Calculated properties

Within rVV10, Pb substituting for As in U3As4 (space group I-43d) (1 in 16) is found to have a density of states N(E) averaged over approximately E_F ± 0.4 eV of 1.752 states/eV per atom, an electron spin polarization in an energy window around E_F of 73.79 %, a cell spin magnetic moment of 23.5 μ_B and a maximum site-projected spin moment of 1.784 μ_B. the yttrium zirconium oxide YZr4O9 (space group P1) (at 7.5 GPa) was studied in vdW-DF-C09, where its density of states N(E) averaged over approximately E_F ± 0.4 eV equals 0.286 states/eV per atom. LaNi2In (space group Pmma) was studied in PBEsol, where its density of states N(E) averaged over approximately E_F ± 0.4 eV equals 0.659 states/eV per atom. Sn substituting for Mg (site 4 of 4) in Ba3SrMg8 (space group R3m) (1 in 32) was studied in TM, where its density of states N(E) averaged over approximately E_F ± 0.4 eV equals 0.839 states/eV per atom. Within r²SCAN, a neutral Co-on-Se antisite in Ti6CoSe2 (space group P31m) (27-atom cell) is found to have a density of states N(E) averaged over approximately E_F ± 0.4 eV of 0.897 states/eV per atom. Within r²SCAN, CaCo2Ga2 (space group Fddd) is found to have a density of states N(E) averaged over approximately E_F ± 0.4 eV of 0.618 states/eV per atom. Within r²SCAN, Ba3InGaSn2 intermetallic (space group Imm2) is found to have a density of states N(E) averaged over approximately E_F ± 0.4 eV of 0.375 states/eV per atom. Within rMS-RPBEl, titanium(IV) selenide (space group Pbcn) (-1.6% biaxial strain in the (001) plane) (remark: doubtful) is found to have a density of states N(E) averaged over approximately E_F ± 0.4 eV of 0.390 states/eV per atom. the titanium iridium germanide TiIrGe (space group Pnma) was studied in r²SCAN, where its density of states N(E) averaged over approximately E_F ± 0.4 eV equals 0.642 states/eV per atom, its Hill shear modulus equals 82.25 GPa, its E_VRH equals 217.7 GPa, its Poisson's ratio from the Hill-averaged bulk and shear moduli equals 0.323, its polycrystalline P-wave velocity equals 5.264 km s⁻¹ and its aggregate shear-wave velocity V_S equals 2.690 km s⁻¹. Within WC, rock-salt scandium(III) nitride (space group Fm-3m) is found to have a density of states N(E) averaged over approximately E_F ± 0.4 eV of 0.039 states/eV per atom. the niobium sulfide Nb3S (space group Pm-3n) was studied in r²SCAN, where its density of states N(E) averaged over approximately E_F ± 0.4 eV equals 0.520 states/eV per atom. Within TPSS, tin ditelluride (space group Pa-3) (started as pyrite) (remark: doubtful) is found to have a density of states N(E) averaged over approximately E_F ± 0.4 eV of 0.542 states/eV per atom. Sb substituting for Si (site 5 of 5) in Ru8GeSi7 (space group P4/mmm) (7.14% Sb) was studied in HSE12s, where its density of states N(E) averaged over approximately E_F ± 0.4 eV equals 0.121 states/eV per atom. PdPt2Cu (space group P4/mmm) was studied in vdW-DF-cx (remark: doubtful), where its density of states N(E) averaged over approximately E_F ± 0.4 eV equals 0.954 states/eV per atom. TiTaC2 (space group R-3m) was studied in SOGGA, where its density of states N(E) averaged over approximately E_F ± 0.4 eV equals 0.284 states/eV per atom. Within r²SCAN, Ag substituting for Pt (site 2 of 3) in SrPt3 (space group C2/m) (1 in 27) is found to have a density of states N(E) averaged over approximately E_F ± 0.4 eV of 0.529 states/eV per atom. A neutral Ni-on-Al antisite in Ni4Cu3Al (space group Pmm2) (32-atom cell) was studied in r2SCAN+rVV10, where its density of states N(E) averaged over approximately E_F ± 0.4 eV equals 0.866 states/eV per atom. A neutral boron interstitial (B_{i}) in MgAu2Sn intermetallic (space group P4/mmm) (32-atom cell) was studied in HSE06, where its density of states N(E) averaged over approximately E_F ± 0.4 eV equals 0.273 states/eV per atom. Within r²SCAN, the scandium cobalt ruthenium carbide Sc4CoRu3C8 (space group I-42m) is found to have a density of states N(E) averaged over approximately E_F ± 0.4 eV of 0.421 states/eV per atom. Within vdW-DF3-opt1, TiMo3S2Se6 (space group P3m1) (-4.5% biaxial strain in the (0001) plane) is found to have a density of states N(E) averaged over approximately E_F ± 0.4 eV of 0.248 states/eV per atom. the zirconium tungsten selenide ZrWSe4 (space group R3m) (1 + 1 superlattice) was studied in optB86b-vdW, where its density of states N(E) averaged over approximately E_F ± 0.4 eV equals 0.290 states/eV per atom. Ge5C7 (space group Cm) (-2.4% biaxial strain in the (001) plane) was studied in PBEsol (remark: doubtful: the cell isn't fully relaxed), where its density of states N(E) averaged over approximately E_F ± 0.4 eV equals 0.233 states/eV per atom, its ΔE vs. the undeformed cell equals 11.37 meV/atom and its mean in-plane stress (negative in compression) equals -6.905 GPa. VPdIr4 (space group C2/m) was studied in LDA, where its density of states N(E) averaged over approximately E_F ± 0.4 eV equals 1.057 states/eV per atom. Within HSEsol+SOC, MoVSi (space group Pnma) is found to have a density of states N(E) averaged over approximately E_F ± 0.4 eV of 0.480 states/eV per atom.